Computed values

Q: What does r2SCAN meta-GGA give for YbOs2Si2 (space group I4/mmm)?
A: The colour CIELAB (L*) is 68, the colour CIELAB (a*) is 5, the colour CIELAB (b*) is 3 and the colour CIELAB (C*) is 6.

Task: estimate the r2SCAN meta-GGA result for ScTiCu4Zn2 (space group P4/mmm).
Answer: colour CIELAB (L*) 71, colour CIELAB (a*) 3, colour CIELAB (b*) 4 and colour CIELAB (C*) 5

Task: estimate the r2SCAN meta-GGA result for BaCa2LaIn4 (space group R-3m).
Answer: colour CIELAB (L*) 84, colour CIELAB (a*) -1, colour CIELAB (b*) 0.00 and colour CIELAB (C*) 1

Task: estimate the r2SCAN meta-GGA result for Sr3Mg2Al7 (space group R-3m).
Answer: colour CIELAB (L*) 84, colour CIELAB (a*) -2, colour CIELAB (b*) 0.00 and colour CIELAB (C*) 2

Q: What does r2SCAN meta-GGA give for LaNiBC (space group P4/nmm)?
A: The colour CIELAB (L*) is 72, the colour CIELAB (a*) is 1, the colour CIELAB (b*) is 2 and the colour CIELAB (C*) is 2.

Task: estimate the r2SCAN meta-GGA result for Sc4TiN5 (space group I4/mmm).
Answer: colour CIELAB (L*) 58, colour CIELAB (a*) -6, colour CIELAB (b*) -5 and colour CIELAB (C*) 8

Q: What does r2SCAN meta-GGA give for Sr2Pd4AgIn3 (space group P-4m2)?
A: The colour CIELAB (L*) is 83, the colour CIELAB (a*) is 5, the colour CIELAB (b*) is 12 and the colour CIELAB (C*) is 13.

Q: What does r2SCAN meta-GGA give for GdRh3Si2 (space group P6/mmm)?
A: The colour CIELAB (L*) is 83, the colour CIELAB (a*) is -5, the colour CIELAB (b*) is 16 and the colour CIELAB (C*) is 17.

Q: What does r2SCAN meta-GGA give for La2NiCu3Ga4 (space group P-4m2)?
A: The colour CIELAB (L*) is 79, the colour CIELAB (a*) is 0.00, the colour CIELAB (b*) is 5 and the colour CIELAB (C*) is 5.

Q: What does r2SCAN meta-GGA give for La2Nb3Si4 (space group P21/c)?
A: The colour CIELAB (L*) is 75, the colour CIELAB (a*) is 0.00, the colour CIELAB (b*) is 1 and the colour CIELAB (C*) is 1.

Q: What does r2SCAN meta-GGA give for Mg3RhGa4 (space group C2/m)?
A: The colour CIELAB (L*) is 83, the colour CIELAB (a*) is 1, the colour CIELAB (b*) is 2 and the colour CIELAB (C*) is 2.

Q: What does r2SCAN meta-GGA give for Sc6C2ON2 (space group C2/m)?
A: The colour CIELAB (L*) is 65, the colour CIELAB (a*) is -2, the colour CIELAB (b*) is 5 and the colour CIELAB (C*) is 5.